Calculated properties

crystal & symmetry & system & functional & remark & result \\
\hline
monoclinic GaSbTe2Y4 & P2/m, #10 & - & r2SCAN+rVV10 & - & mean ε2 over 800–2500 nm (interband only, no Drude term) 18 \\
monoclinic In2Na2Se6Sn & C2/m, #12 & - & r2SCAN+rVV10 shifted to the HSE06 gap & - & calculated onset energy in excess of the band gap E_g 0.55 eV; photon energy hν at the 10 per micron onset of direct absorption 3.08 eV; direct optical absorption coefficient α at λ = 589 nm 0.94 per μm; limiting efficiency of a 0.5-micrometre-thick solar cell based on the direct absorption spectrum 14.9 % \\
PtSe2(0001) covered by Cu3Al(001) & - & - & r2SCAN+rVV10 & - & work of separation 0.93 J/m^2; minimum atom–atom distance between film and substrate 2.30 Å; Φ(Cu3Al) − Φ(PtSe2) -0.18 eV \\
rhombohedral Ba2Be2O6Ti & R-3m, #166 & - & r2SCAN & - & calculated band gap 3.20 eV \\
orthorhombic CaO4Ti2 & Cmcm, #63 & - & Boltzmann equation in the hybrid HSE06 & without scattering by spins & ratio of largest to smallest principal lattice thermal conductivity at 300 K from the phonon Boltzmann equation at the HSE06 level 1.27; HSE06 Boltzmann-transport lattice thermal conductivity κ_l along the poorest-conducting direction at 300 K 10.62 W/mK; average lattice thermal conductivity at 300 K (HSE06) 11.68 W/mK \\
orthorhombic yttrium manganite & Pnma, #62 & - & r2SCAN+U & - & ratio of bulk modulus to shear modulus 2.20; longitudinal wave velocity 7.03 km s⁻¹; shear-wave speed c_s 3.74 km s⁻¹; average acoustic velocity 4.18 km s⁻¹; T_Debye 553 K; lower limit of lattice thermal conductivity 1.6 W/mK \\
orthorhombic AlCoRu & Cmcm, #63 & (001) in-plane biaxial strain of +1.6%, no out-of-plane cell relaxation & PBEsol+DMFT & - & largest long-lived d-shell local moment in the paramagnetic state 1.289 Bohr magnetons; maximum instantaneous local moment of a d shell 1.776 Bohr magnetons; quasiparticle mass renormalization 2.952 \\
cubic C4Hf3Sc & Pm-3m, #221 & - & PBEsol & - & net magnetic moment μ 0.00 μB/atom \\